Calculated properties

r2SCAN gives tetragonal PrZn2Al2 (I4/mmm) a mean net atomic charge of Pr from Bader analysis of 1.42 e, a mean net atomic charge of Zn from Bader analysis of -1.37 e and a mean net atomic charge of Al from Bader analysis of 0.66 e.